At the r²SCAN with HSE06 band edges level, Pm incorporated on the Sb sublattice in stibiocolumbite (NbSbO4) (growth conditions most conducive to defect formation) shows a formation energy with Fermi level in mid gap of 0.74 eV.
According to r²SCAN + spin-orbit coupling, holes in vacancy-ordered double perovskite Cs2PtCl6 (remark: The holes are so heavy that they may hop rather than move in bands, which the calculation assumes) has a Seebeck coefficient at 600 K (doping 1e+18 per cm³) of 766 μV/K, a Seebeck coefficient at 600 K (doping 1e+19 per cm³) of 567 μV/K, a Seebeck coefficient at 600 K (doping 1e+20 per cm³) of 368 μV/K and a Seebeck coefficient at 600 K (doping 1e+21 per cm³) of 162 μV/K.
According to PBEsol+DMFT, rhombohedral LaNiZnAl [R3m] has a largest lasting moment of a d shell in the paramagnet of 0.057 μB, a largest instantaneous moment of a d shell of 0.961 μB and a mass enhancement of the quasiparticles of 1.081.
At the r²SCAN shifted to the HSE06 gap level, SrCaGeS4 [P21/m] shows a refractive index at 589 nm (along b) of 2.25, a refractive index at 589 nm (at 37° from a) of 2.28 and a refractive index at 589 nm (at 20° from c) of 2.29.
At the r²SCAN+U level, Bi3FeO7 [P21] (remark: without LO-TO splitting) shows a highest zone-center phonon of 635 cm⁻¹.
At the rMS-RPBEl level, tetragonal CaNi2GaSi [I4mm] shows a formation energy of -0.49 eV per atom.
At the r²SCAN+rVV10 level, monoclinic RaRuCl6 [C2/c] shows a field gradient Vzz (Ra) of 5.84 ×10²¹ V/m², a field gradient's asymmetry (Ra) of 0.63, a field gradient Vzz (Ru) of 16.8 ×10²¹ V/m², a field gradient's asymmetry (Ru) of 0.09, a quadrupole coupling size (Ru) of 187 MHz and a highest NQR line (Ru) of 56.1 MHz.
At the HSE06 + spin-orbit coupling level, orthorhombic BaPdAs2 [Cmcm] shows a undoped conductivity over relaxation time (300 K) of 280 ×10¹⁸ per Ω m s, a undoped conductivity over relaxation time (600 K) of 280 ×10¹⁸ per Ω m s and a undoped conductivity over relaxation time (900 K) of 280 ×10¹⁸ per Ω m s.